At the r2SCAN+rVV10 level, rhombohedral GaCrO3 (gallium chromium oxide) in R3c, No. 161 shows a ρ_calc of 5.85 g/cm3, a decomposition energy (negative if stable) of 20 meV per atom and a cohesive energy (E_coh) of 5.36 eV atom⁻¹.
At the r²SCAN level, hexagonal Mn3Ge in P63/mmc, No. 194 shows a ρ_calc of 7.21 g/cm3, a decomposition energy (negative if stable) of 31 meV per atom, a cohesive energy (E_coh) of 3.51 eV atom⁻¹ and a Fermi-level density of states of 0.59 per eV per atom.
At the r²SCAN level, KNbO3 in R-3 shows a ρ_calc of 3.93 g/cm3 and a cohesive energy (E_coh) of 5.91 eV atom⁻¹. In the lab, KNbO3 (orthorhombic, Amm2) shows a density of 4.617 g/cm³.
At the GGA-PBEsol level, orthorhombic PbLa2SeS3 in Pnma, No. 62 shows a ρ_calc of 6.15 g/cm3.
At the r2SCAN+rVV10 level, ReO3-type scandium fluoride shows a ρ_calc of 2.60 g/cm3, a decomposition energy (negative if stable) of 9 meV per atom and a cohesive energy (E_coh) of 5.99 eV atom⁻¹. In experiments on it, the density is 2.5 g/cm³ and the cohesive energy is 5.86 eV per atom (heats of formation).
According to r2SCAN+rVV10, monoclinic HfGeAs2Te6 in Cm, No. 8 has a ρ_calc of 6.43 g/cm3, a decomposition energy (negative if stable) of 35 meV per atom and a cohesive energy (E_coh) of 3.48 eV atom⁻¹.
At the r2SCAN+rVV10 level, Rb4Pb2Ti3O7 in P-1 (no spin) shows a ρ_calc of 4.60 g/cm3 and a cohesive energy (E_coh) of 5.12 eV atom⁻¹.
According to optB86b-vdW, rock-salt SrSe in Fm-3m has a ρ_calc of 4.56 g/cm3 and a decomposition energy (negative if stable) of -468 meV per atom. When it is measured, the density is 4.54 g/cm³.
At the r²SCAN level, orthorhombic KBBr4 in Pnna, No. 52 shows a ρ_calc of 3.25 g/cm3, a decomposition energy (negative if stable) of 20 meV per atom and a cohesive energy (E_coh) of 3.12 eV atom⁻¹.
At the r²SCAN level, orthorhombic CsPbBr3 in Pnma shows a ρ_calc of 4.75 g/cm3, a decomposition energy (negative if stable) of -5 meV per atom and a cohesive energy (E_coh) of 3.00 eV atom⁻¹. When it is measured, the density is 4.86 g/cm³ (orthorhombic).
According to r²SCAN, hexagonal La2ZnSi3 (lanthanum zinc silicide) in P-6m2, No. 187 has a ρ_calc of 5.39 g/cm3, a cohesive energy (E_coh) of 4.64 eV atom⁻¹ and a Fermi-level density of states of 0.20 per eV per atom.
According to r²SCAN, tetragonal Fe-V-Al compound Fe2VAl in I4/mmm, No. 139 (spin-unpolarized) has a ρ_calc of 6.95 g/cm3, a cohesive energy (E_coh) of 4.61 eV atom⁻¹ and a Fermi-level density of states of 0.044 per eV per atom.
According to GGA-PBE, tetragonal La2MnGaO6 (lanthanum manganese gallium oxide) in I4/m, No. 87 has a ρ_calc of 6.81 g/cm3, a decomposition energy (negative if stable) of 58 meV per atom, a cohesive energy (E_coh) of 5.96 eV atom⁻¹ and a Fermi-level density of states of 0.02 per eV per atom.
According to r²SCAN, cubic Ag2PtCl6 (silver hexachloroplatinate) in Fm-3m, No. 225 has a ρ_calc of 5.011 g/cm3, a mean nearest-neighbor separation of 2.531 Å, a cell parameter a of 9.385 Å and an average Ag-site bond length (12 nearest neighbors) of 3.318 Å.
At the r²SCAN level, monoclinic Ta2WCN2 in Pm, No. 6 shows a ρ_calc of 14.35 g/cm3, a cohesive energy (E_coh) of 7.60 eV atom⁻¹ and a Fermi-level density of states of 0.113 per eV per atom.
At the GGA-PBE level, Li2(BF4)F in P-42m shows a ρ_calc of 1.42 g/cm3, a decomposition energy (negative if stable) of 25 meV per atom and a cohesive energy (E_coh) of 4.85 eV atom⁻¹.